Simulation summary

With PET-OMat-S (machine-learned potential), we obtain for Ge4S5Se2Te (Cm) a conventional cell volume of 531.6 Å³ and a number of formula units Z of 2.

Calculations on TcAu2Tl5 (P321) with DFT (r2SCAN) yield a unit cell volume of 1876 Å³ and a number of atoms in the cell of 72.